Calculations on monoclinic Rh$_2$NiLa$_8$C (P2/m) with r2SCAN yield an optical dielectric constant (real part, 633 nm) of -1.4 and an imaginary part of the dielectric constant at a wavelength of 633 nm of 16.
Calculations on Y5PSe4 (I4/mmm) with r2SCAN yield an optical dielectric constant (real part, 633 nm) of -2.5 and an imaginary part of the dielectric constant at a wavelength of 633 nm of 3.5.
With r2SCAN, we obtain for La2Pt3Zn2 (Cmcm) an optical dielectric constant (real part, 633 nm) of -3.1 and an imaginary part of the dielectric constant at a wavelength of 633 nm of 18.
Calculations on orthorhombic RhMn$_3$Ti$_4$ (Pmmm) with r2SCAN yield an optical dielectric constant (real part, 633 nm) of 2.6 and an imaginary part of the dielectric constant at a wavelength of 633 nm of 22.
Calculations on tetragonal PdMg$_3$Sc$_4$ (P4/mmm) with r2SCAN yield an optical dielectric constant (real part, 633 nm) of -3.8 and an imaginary part of the dielectric constant at a wavelength of 633 nm of 14.
With r2SCAN+rVV10, we obtain for monoclinic ordered Ba$_{0.5}$Sr$_{0.5}$Bi$_2$ (Pm) an optical dielectric constant (real part, 633 nm) of 4.1 and an imaginary part of the dielectric constant at a wavelength of 633 nm of 23.
With r2SCAN, we obtain for Nb3Be2 (P4/mbm) an optical dielectric constant (real part, 633 nm) of -0.85 and an imaginary part of the dielectric constant at a wavelength of 633 nm of 18.
Calculations on hexagonal Sn$_4$Pd$_6$Y (P$\bar{6}$m2) with r2SCAN yield an optical dielectric constant (real part, 633 nm) of 1.9 and an imaginary part of the dielectric constant at a wavelength of 633 nm of 18.